DFT results

crystal & space group & theory & result \\
\hline
Al₂AsBi & No. 122 & hybrid DFT (HSE06) & unit-cell volume 432.6 Å³; number of formula units Z 4 \\
Hf3MoRe5 & P-3m1 & DFT (r2SCAN) & unit cell volume (18 atoms) 310.1 Å³; volume per atom 17.23 Å³ \\
barium azide & No. 70 & DFT-PBEsol & volume of the conventional unit cell 944.4 Å³; number of atoms in the cell 56 \\
B₂KNbO₆ & No. 148 & r²SCAN+rVV10 & unit-cell volume (hexagonal axes, 30 atoms) 366.3 Å³ \\
δ-vanadium nitride & - & GFN1-xTB (tight binding) & conventional cell volume 66.15 Å³; number of atoms in the cell 8 \\
K₆NbPSe₈ & No. 146 & DFT (r2SCAN) & cell volume (hexagonal axes, Z = 3) 1526 Å³ \\
C₂CaK₂O₆ & No. 166 & DFT-PBEsol & conventional cell volume (hexagonal axes) 450.5 Å³; number of atoms in the cell 33; volume per atom 13.65 Å³ \\
rhombohedral sodium niobate & No. 161 & SevenNet-l3i5 (machine-learned potential) & cell volume V (hexagonal axes, 30 atoms) 377.7 Å³; volume per atom 12.59 Å³ \\
AlAu₂GaO₄ & No. 187 & r²SCAN+D4 & unit cell volume 183.5 Å³; number of formula units Z 2 \\
Bi₂O₇Sr₂ & No. 74 & r²SCAN+D3(BJ) & unit cell volume (Z = 4) 660.1 Å³ \\
AsBInP & No. 25 & rVV10 & unit-cell volume (Z = 1) 79.06 Å³ \\
BaLi₆Zn₂ & No. 164 & DFT-PBEsol & unit-cell volume (9 atoms) 194.5 Å³ \\